DFT results

Sc3Be2Si4 in C2/m was studied in r²SCAN, where its electron–phonon coupling constant times mean square phonon energy (r2SCAN, including any spin–orbit correction) equals 316 meV² and its r2SCAN logarithmically averaged phonon energy ħω_log, with the spin-orbit coupling correction if any equals 30.6 meV.
Within HSE06 + SOC, electrons in Sr3Pt2O6 in C2/c (remark: The electrons are so heavy that they may hop rather than move in bands, which the calculation assumes) is found to have a highest power factor normalised by the relaxation time at 300 K of 13 ×10¹⁰ W/(m K² s), a highest power factor normalised by the relaxation time at 600 K of 16 ×10¹⁰ W/(m K² s) and a highest power factor normalised by the relaxation time at 900 K of 15 ×10¹⁰ W/(m K² s).